DFT results

crystal, symmetry, system, method, remark, result
ordered SrTe0.2Se0.8, I4/m, -, r2SCAN+rVV10, without LO-TO splitting, highest phonon wavenumber at q = 0 (without LO–TO splitting) 173 1/cm
LaPd9Sn2, P4/mmm, -, DFT-r2SCAN, -, Sn 5s electron count per atom (filled states) 1.4; band center ε_5s − EF of occupied Sn states -7.71 eV; Sn 5p electron count per atom (filled states) 2.3; band center ε_5p − EF of occupied Sn states -4.43 eV
Mg(0001)/WSi2N4 monolayer, -, -, r2SCAN+rVV10, -, unrelaxed separation energy per unit area 0.212 J m⁻²; interlayer distance 3.86 angstrom; contact work function 3.89 eV; change in vacuum level upon adsorption of the 2D material -0.295 eV
KCrS3, Immm, -, DFT-HSE06, -, calculated band gap 1.87 eV
SrAu2CuGe, Imm2, on the lattice of SrAu2AgGe, r2SCAN+SOC, -, electronic density of states near the Fermi level (within about 0.2 eV) 0.417 states/eV per atom
CaCuIn2, Cmcm, "calcium vacancy (V_Ca) diffusion, path: the easiest that leads in all three directions", r2SCAN on a learned potential's paths, -, 3D migration barrier 3.28 eV
cubic TiN(100)/hexagonal BN(0001), -, -, r2SCAN+rVV10, -, minimum distance across the interface d_min 3.30 angstrom; potential step due to the interface dipole 0.39 eV
trigonal La2O3(01-11)/chalcopyrite AgGaTe2(110), -, -, r2SCAN+rVV10, -, work of separation (WoS) 0.749 J m⁻²; minimum distance across the interface d_min 1.85 angstrom; potential step due to the interface dipole -1.60 eV
MgO5Se2, Pbcn, "C_O, 4c site (0, 0.43, 0.25), most favorable growth conditions for this defect", r2SCAN with HSE06 band edges, further charges may be stable, defect formation energy at the valence band maximum (q = +2) 3.05 eV; defect formation energy at the valence band maximum (q = +1) 4.29 eV; defect formation energy at the valence band maximum (q = 0) 6.56 eV; defect formation energy at the valence band maximum (q = -1) 9.21 eV; defect formation energy at the valence band maximum (q = -2) 11.62 eV
Bi3La8Sn3, C2, -, r2SCAN+rVV10, -, net spin magnetic moment including spin–orbit interaction 0.99 μB per formula unit
ordered NaIn0.5Al0.5Sn2, C2, -, DFT-r2SCAN, -, atomic volume 28.8 Å3/atom
Zr4Ag, C2/m, -, PET-OMAD-S (machine-learned potential), -, atomic volume 21.1 Å3/atom